Within r2SCAN meta-GGA, AlCdSbS [Pna2₁] is found to have an average volume per atom of 27 Å³ per atom.